DFT results

r2SCAN+SOC predicts that n-type carriers in sudovikovite (platinum(IV) selenide) (remark: The undoped crystal's own electrons and holes change the coefficient by 10 μV/K or more up to 10²⁰ per cm³ at 300 K, up to 10²⁰ at 600 K and up to 10²¹ at 900 K, and the second set's often at heavier doping and lower temperature too. Those values hang on the overlap, and on giving electrons and holes the same relaxation time. r2SCAN can close a real gap. HSE06 gives these bands no gap) has a highest power factor over relaxation time (300 K) of 50 ×10¹⁰ W/(m K² s), a highest power factor over relaxation time (600 K) of 120 ×10¹⁰ W/(m K² s) and a highest power factor over relaxation time (900 K) of 160 ×10¹⁰ W/(m K² s). HSE06+SOC gives holes in BaS3O9 (P21) (remark: The holes are so heavy that they may hop rather than move in bands, which the calculation assumes) a highest power factor over relaxation time (300 K) of 2.4 ×10¹⁰ W/(m K² s), a highest power factor over relaxation time (600 K) of 1.4 ×10¹⁰ W/(m K² s) and a highest power factor over relaxation time (900 K) of 1.1 ×10¹⁰ W/(m K² s). r2SCAN+SOC gives holes in Al2AsP (P-4m2) a highest power factor over relaxation time (with a coefficient of at least 100 microvolt per K, 300 K) of 14 ×10¹⁰ W/(m K² s). r2SCAN+SOC gives n-type carriers in monoclinic K₃CaHP₂O₈ (C2/m) a highest power factor over relaxation time (300 K) of 3.0 ×10¹⁰ W/(m K² s), a highest power factor over relaxation time (600 K) of 8.3 ×10¹⁰ W/(m K² s) and a highest power factor over relaxation time (900 K) of 15 ×10¹⁰ W/(m K² s). r2SCAN+SOC predicts that mobile holes (h⁺) in trigonal barium tetragermanate (P321) has a highest power factor over relaxation time (300 K) of 18 ×10¹⁰ W/(m K² s) and a highest power factor over relaxation time (600 K) of 17 ×10¹⁰ W/(m K² s). r2SCAN+SOC gives n-type carriers in trigonal potassium pentavanadate (P31m) a highest power factor over relaxation time (300 K) of 18 ×10¹⁰ W/(m K² s), a highest power factor over relaxation time (600 K) of 26 ×10¹⁰ W/(m K² s) and a highest power factor over relaxation time (900 K) of 25 ×10¹⁰ W/(m K² s). r2SCAN+SOC gives holes in PNF2 (Cmc21) a highest power factor over relaxation time (300 K) of 38 ×10¹⁰ W/(m K² s), a highest power factor over relaxation time (600 K) of 59 ×10¹⁰ W/(m K² s) and a highest power factor over relaxation time (900 K) of 69 ×10¹⁰ W/(m K² s). HSE06+SOC predicts that mobile holes (h⁺) in monoclinic HgSnS (mercury tin sulfide) (P2₁/m) has a highest power factor over relaxation time (300 K) of 9.0 ×10¹⁰ W/(m K² s), a highest power factor over relaxation time (600 K) of 20 ×10¹⁰ W/(m K² s) and a highest power factor over relaxation time (900 K) of 26 ×10¹⁰ W/(m K² s). HSE06+SOC predicts that n-type carriers in orthorhombic V₂Te₂O₉ (Fdd2) (remark: The electrons are so heavy that they may hop rather than move in bands, which the calculation assumes) has a highest power factor over relaxation time (300 K) of 6.2 ×10¹⁰ W/(m K² s), a highest power factor over relaxation time (600 K) of 8.1 ×10¹⁰ W/(m K² s) and a highest power factor over relaxation time (900 K) of 8.3 ×10¹⁰ W/(m K² s). HSE06+SOC gives mobile holes (h⁺) in rhombohedral ScGa(BO₃)₂ (R3̄) a highest power factor over relaxation time (300 K) of 32 ×10¹⁰ W/(m K² s), a highest power factor over relaxation time (600 K) of 56 ×10¹⁰ W/(m K² s) and a highest power factor over relaxation time (900 K) of 62 ×10¹⁰ W/(m K² s). HSE06+SOC predicts that n-type carriers in triclinic GaSe₂ (gallium selenide) (P1) has a highest power factor over relaxation time (with a coefficient of at least 100 microvolt per K, 300 K) of 14 ×10¹⁰ W/(m K² s) and a highest power factor over relaxation time (with a coefficient of at least 100 microvolt per K, 600 K) of 46 ×10¹⁰ W/(m K² s). HSE06+SOC gives n-type carriers in hexagonal molybdenum(IV) telluride (P6̄m2) a highest power factor over relaxation time (300 K) of 29 ×10¹⁰ W/(m K² s), a highest power factor over relaxation time (600 K) of 64 ×10¹⁰ W/(m K² s) and a highest power factor over relaxation time (900 K) of 86 ×10¹⁰ W/(m K² s). HSE06+SOC gives electrons in BaZrO3 (I4/mcm) a highest power factor over relaxation time (300 K) of 12 ×10¹⁰ W/(m K² s), a highest power factor over relaxation time (600 K) of 39 ×10¹⁰ W/(m K² s) and a highest power factor over relaxation time (900 K) of 75 ×10¹⁰ W/(m K² s). r2SCAN+SOC gives mobile holes (h⁺) in monoclinic CaGa₂TeO₆ (C2/c) a highest power factor over relaxation time (300 K) of 18 ×10¹⁰ W/(m K² s), a highest power factor over relaxation time (600 K) of 22 ×10¹⁰ W/(m K² s) and a highest power factor over relaxation time (900 K) of 21 ×10¹⁰ W/(m K² s). r2SCAN+SOC gives n-type carriers in tetragonal Sr₄Bi₂O (strontium bismuth oxide) (I4mm) (remark: The undoped crystal's own electrons and holes change the coefficient by 10 μV/K or more up to 10¹⁸ per cm³ at 900 K, and the second set's often at heavier doping and lower temperature too. Those values hang on the gap, and on giving electrons and holes the same relaxation time. r2SCAN usually makes a gap too narrow. HSE06 gives these bands a gap of 0.88 eV) a highest power factor over relaxation time (300 K) of 3.6 ×10¹⁰ W/(m K² s), a highest power factor over relaxation time (600 K) of 13 ×10¹⁰ W/(m K² s) and a highest power factor over relaxation time (900 K) of 26 ×10¹⁰ W/(m K² s). HSE06+SOC predicts that electrons in ZnInGaTe4 (I-4) has a highest power factor over relaxation time (with a coefficient of at least 100 microvolt per K, 600 K) of 28 ×10¹⁰ W/(m K² s). r2SCAN+SOC predicts that n-type carriers in elemental bismuth-I (remark: The undoped crystal's own electrons and holes change the coefficient by 10 μV/K or more up to 10¹⁹ per cm³ at 300 K, up to 10¹⁹ at 600 K and up to 10²⁰ at 900 K, and the second set's often at heavier doping and lower temperature too. Those values hang on the overlap, and on giving electrons and holes the same relaxation time. r2SCAN can close a real gap. HSE06 gives these bands no gap) has a highest power factor over relaxation time (300 K) of 20 ×10¹⁰ W/(m K² s), a highest power factor over relaxation time (600 K) of 93 ×10¹⁰ W/(m K² s) and a highest power factor over relaxation time (900 K) of 190 ×10¹⁰ W/(m K² s). r2SCAN+SOC predicts that electrons in Ba2BiScO6 (Fm-3m) has a highest power factor over relaxation time (300 K) of 9.8 ×10¹⁰ W/(m K² s), a highest power factor over relaxation time (600 K) of 29 ×10¹⁰ W/(m K² s) and a highest power factor over relaxation time (900 K) of 48 ×10¹⁰ W/(m K² s). HSE06+SOC predicts that n-type carriers in trigonal barium zinc tantalum oxide (P3̄m1) has a highest power factor over relaxation time (300 K) of 10 ×10¹⁰ W/(m K² s), a highest power factor over relaxation time (600 K) of 30 ×10¹⁰ W/(m K² s) and a highest power factor over relaxation time (900 K) of 49 ×10¹⁰ W/(m K² s). HSE06+SOC gives n-type carriers in karrooite (magnesium dititanate) (Cmcm) a highest power factor over relaxation time (300 K) of 13 ×10¹⁰ W/(m K² s), a highest power factor over relaxation time (600 K) of 25 ×10¹⁰ W/(m K² s) and a highest power factor over relaxation time (900 K) of 35 ×10¹⁰ W/(m K² s). r2SCAN+SOC gives holes in 6H-ZnS (P63mc) a highest power factor over relaxation time (600 K) of 25 ×10¹⁰ W/(m K² s) and a highest power factor over relaxation time (900 K) of 46 ×10¹⁰ W/(m K² s). r2SCAN+SOC gives n-type carriers in rhombohedral SrHf(BO₃)₂ (R3̄) a highest power factor over relaxation time (300 K) of 17 ×10¹⁰ W/(m K² s), a highest power factor over relaxation time (600 K) of 28 ×10¹⁰ W/(m K² s) and a highest power factor over relaxation time (900 K) of 27 ×10¹⁰ W/(m K² s). HSE06+SOC gives mobile holes (h⁺) in orthorhombic BiCuSCl₂ (Cmcm) a highest power factor over relaxation time (300 K) of 17 ×10¹⁰ W/(m K² s), a highest power factor over relaxation time (600 K) of 33 ×10¹⁰ W/(m K² s) and a highest power factor over relaxation time (900 K) of 43 ×10¹⁰ W/(m K² s). r2SCAN+SOC predicts that n-type carriers in hexagonal KNbS₂ (potassium niobium sulfide) (P6₃/mmc) (remark: The undoped crystal's own electrons and holes change the coefficient by 10 μV/K or more up to 10¹⁸ per cm³ at 900 K, and the second set's often at heavier doping and lower temperature too. Those values hang on the gap, and on giving electrons and holes the same relaxation time. r2SCAN usually makes a gap too narrow. HSE06 gives these bands a gap of 1.29 eV) has a highest power factor over relaxation time (600 K) of 69 ×10¹⁰ W/(m K² s) and a highest power factor over relaxation time (900 K) of 90 ×10¹⁰ W/(m K² s).